1. Be2TeSe (I-42d), Li on Be's site, in the growth that favours it most: r2SCAN with HSE06 band edges (remark: further charges may be stable) formation energy with Fermi level at valence band top (charge 0) 1.26 eV, formation energy with Fermi level at valence band top (charge -1) 1.75 eV
2. LaN2 (C2/c): DFT (r2SCAN) bulk modulus 108 GPa
3. tetragonal double perovskite GaO6SbSr2, substitutional N on the O site, site multiplicity 4, Wyckoff letter e, coordinates 0 0 0.25: r2SCAN with HSE06 band edges emission width at 300 K (hole capture at charge -1) 0.61 eV
4. Ti2V3C4 (C2/m), at 4 GPa: DFT-PBEsol volume 9.9 Å³/atom
5. monoclinic In5Mn2Nb4 (P2/m): DFT (r2SCAN) magnetic moment 0.00 μB/atom
6. beta-MoSi2 (P6222), self-trapped electron: DFT (r2SCAN) (remark: no self-trapped carrier was found) trapping energy 0.00 eV
7. Li3CrO4Cl (P4/nmm): DFT (r2SCAN) electron mass (in the ab plane) 2.9 m_e
8. tetragonal AlRe2Ti3 (P4/mmm): DFT (r2SCAN) magnetic moment 0.00 μB/atom
9. P-31c Ti3O(0001) on P-3m1 Mg3Sb2(0001): r2SCAN+rVV10 shortest distance across 2.78 Å, interface dipole 1.80 eV
10. orthorhombic ordered W0.375Mo0.625 (Pmm2): DFT (r2SCAN) interband ε2 (0.5 eV) 22, interband ε2 (0.75 eV) 24, interband ε2 (1 eV) 21, interband ε2 (1.25 eV) 19, interband ε2 (1.5 eV) 21, interband ε2 (2 eV) 29
11. tetragonal FeNi2Pt9 (P4/mmm): DFT (r2SCAN) field gradient Vzz (Fe) -0.36 ×10²¹ V/m², field gradient's asymmetry (Fe) 0.00, field gradient Vzz (Ni) -2.79 ×10²¹ V/m², field gradient's asymmetry (Ni) 0.00, quadrupole coupling size (Ni) 10.9 MHz, highest NQR line (Ni) 5.46 MHz
12. monoclinic K4Mo5O15(SeO3)2·2H2O (C2): DFT (r2SCAN) nearest neighbours (H–O) 0.97 Å, nearest neighbours (Se–O) 1.67 Å, nearest neighbours (Mo–O) 1.71 Å, nearest neighbours (K–O) 2.66 Å
13. rhombohedral ordered Zn2NBr0.5I0.5 (R-3m): DFT-PBEsol lowest optical phonon at the zone centre (negative if imaginary) 26.77 cm⁻¹
14. monoclinic Ga2O7V2 (C2/c): r2SCAN+U electron mass (at 14° from c) 3.4 m_e, electron mass (at 14° from the normal to the bc plane) 6.1 m_e, electron mass (along b) 7.8 m_e
15. RhSi(110) (P2_13)/SrSnO3(001) (Pnma) interface: r2SCAN+rVV10 (remark: this method failed a lab check: work of separation) work of separation 2.30 J/m²
16. Ge7Si (Pm): hybrid DFT (HSE06) calculated widest gap near the Fermi level 0.504 eV, calculated gap between filled and empty levels 0.504 eV
17. tetragonal NbO6Sr2Ti (I4/m), under uniaxial strain of +1% in the [110] direction: PBEsol+DMFT calculated band gap 0.00 eV
18. monoclinic AsBiSe2Te (P2_1/m), at p = 3 GPa: HSE06+D3(BJ) volume 24.7 Å³/atom
19. orthorhombic B3TaTi (Cmcm): DFT (r2SCAN) shear modulus 245 GPa, Young's modulus 568 GPa
20. LaPt2 on CdZnTe2(001): DFT (r2SCAN) interface energy -0.13 J/m²
21. tetragonal Ba2Nb5O9 (P4/mmm): DFT (r2SCAN) product of λ and the phonons' mean square energy in r2SCAN, with any correction for spin-orbit coupling 363 meV², logarithmic mean energy of the phonons that couple in r2SCAN, with any correction for spin-orbit coupling 33.3 meV
22. Nd4ZnS3 (I4/mmm): DFT (r2SCAN) formation energy -1.83 eV/atom
23. scheelite-type F4LiSc, temp. 300 K: DFT (r2SCAN) frequency below which heat is carried (50%) 79 cm-1, frequency below which heat is carried (90%) 301 cm-1
24. orthorhombic La4NiO8 (Cmmm), valence-band holes: HSE06 + spin-orbit coupling Seebeck coefficient at 900 K (doping 1e+18 per cm³) 827 μV/K, Seebeck coefficient at 900 K (doping 1e+19 per cm³) 628 μV/K, Seebeck coefficient at 900 K (doping 1e+20 per cm³) 430 μV/K, Seebeck coefficient at 900 K (doping 1e+21 per cm³) 235 μV/K